Simulation summary

CuFeSeTe (R3m); PET-OMat-S (machine-learned potential); unit cell volume (hexagonal axes, Z = 3) 225.7 Å³
Rb₂BrI (P4/mmm); SevenNet-l3i5 (machine-learned potential); unit cell volume 193.2 Å³; number of formula units Z 1
Hf₂CdN (Cmcm); DFT-r2SCAN; unit cell volume 261.9 Å³; number of formula units Z 4
Zn₂Hg₃STe₄ (Cm); DFT-r2SCAN; unit cell volume (20 atoms) 610.0 Å³